compound & space group & functional & remark & result \\
\hline
B20 PtAl & P213 & LAK & - & unit cell volume 117.9 Å³; number of atoms in the cell 8 \\
A15 V$_3$Ir & - & AM05 & - & unit cell volume 105.4 Å³; number of formula units Z 2; volume per atom 13.17 Å³ \\
wurtzite aluminum antimonide & P6$_3$mc & rSCAN & - & unit cell volume (Z = 2) 118.1 Å³; volume per atom 29.54 Å³ \\
MgZn$_3$SeTe$_3$ & R3m & r²SCAN & - & unit cell volume (hexagonal axes) 674.5 Å³; number of atoms in the cell 24; volume per atom 28.10 Å³ \\
ω-tungsten diboride & - & HSE06+D3 & - & unit cell volume (Z = 4) 105.7 Å³; volume per atom 8.810 Å³ \\
Y$_6$InAgZn$_4$ & I4/mmm & r²SCAN & - & unit cell volume 565.3 Å³; number of atoms in the cell 24 \\
CoAgCu2 & P2/m & LDA & - & unit cell volume 48.38 Å³; number of atoms in the cell 4 \\
HfTi$_2$Co$_3$Ge$_2$Si & Pm & PBEsol & - & unit cell volume 121.6 Å³; number of atoms in the cell 9 \\
rock-salt indium(III) phosphide & Fm$\bar{3}$m & LDA & - & unit cell volume (Z = 4) 159.5 Å³ \\
V$_2$CoNi$_5$ & I4/mmm & r²SCAN & doubtful & unit cell volume 175.2 Å³; number of formula units Z 2 \\
MnPd$_4$Al$_5$ & P4/mmm & r²SCAN & doubtful & unit cell volume (10 atoms) 142.1 Å³ \\
Bi$_2$Ga$_4$O$_9$ & Pbam & optB88-vdW & - & unit cell volume (30 atoms) 401.4 Å³ \\
Fr$_4$HgAsP & P2$_1$/m & HSE06 & - & unit cell volume 690.2 Å³; number of atoms in the cell 14 \\
LiAl$_2$NbO$_6$ & R3 & r²SCAN & - & unit cell volume (hexagonal axes) 283.6 Å³; number of formula units Z 3 \\
layered antiperovskite Li7O2Br3 & I4/mmm & PBE & - & unit cell volume 342.7 Å³; number of formula units Z 2; volume per atom 14.28 Å³ \\
hcp nickel & - & LDA & - & unit cell volume 20.16 Å³; number of atoms in the cell 2; volume per atom 10.08 Å³ \\
YTi$_2$Si$_2$C & P4/mmm & r²SCAN & - & unit cell volume (6 atoms) 96.30 Å³ \\
potassium metal (K) & Fm$\bar{3}$m & SevenNet-l3i5 (machine-learned potential) & - & unit cell volume 300.0 Å³; number of atoms in the cell 4 \\
As$_3$Se$_2$S$_2$ & C2/m & r²SCAN & - & unit cell volume 342.1 Å³; number of atoms in the cell 14; volume per atom 24.43 Å³ \\
Li$_2$LaSbSe$_4$ & C2 & r²SCAN & - & unit cell volume 408.5 Å³; number of formula units Z 2 \\
LiScSe$_2$ & R$\bar{3}$m & r²SCAN+rVV10 & - & unit cell volume (hexagonal axes) 243.8 Å³; number of formula units Z 3 \\
Sr3Nb2O8 & R-3m & LDA & - & unit cell volume (hexagonal axes, 39 atoms) 573.3 Å³ \\
Ga$_2$Al$_4$N$_3$As$_3$ & Cm & r²SCAN & - & unit cell volume 384.1 Å³; number of atoms in the cell 24 \\
CeCoSi$_3$ & Fmm2 & r²SCAN+rVV10 & - & unit cell volume (Z = 4) 315.3 Å³ \\